[DFT-PBEsol] Rh4PdAl5 [P4/mmm, tetragonal]: volume of the unit cell = 133.4 Å³, number of formula units Z = 1